First-principles data

Na₂Ba₃HgAs₂S₂ [P-3m1]
functional: DFT-r2SCAN
volume of the unit cell: 315.4 Å³
number of formula units Z: 1

Cs₂CuInBr₆ [Fm-3m]
functional: HSEsol
cell volume: 1216 Å³
number of formula units Z: 4

In5P4Sb [I-4]
functional: GFN1-xTB (tight binding)
conventional cell volume (20 atoms): 555.4 Å³
volume per atom: 27.77 Å³

Nb₂Ag [P4/nmm]
functional: optPBE-vdW
unit cell volume: 108.7 Å³
number of formula units Z: 2

La2AsSe [P4/mmm]
functional: DFT-PBEsol
cell volume V (4 atoms): 111.4 Å³
volume per atom: 27.85 Å³

MgIrPtAl [F-43m]
functional: DFT-r2SCAN
cell volume V (Z = 4): 227.7 Å³
volume per atom: 14.23 Å³

BaPt3Ag2 [P6/mmm]
functional: DFT-PBEsol
cell volume (Z = 1): 117.8 Å³

ErMo₂Al₄ [I4/mmm]
functional: DFT-r2SCAN
cell volume V: 238.1 Å³
number of atoms in the cell: 14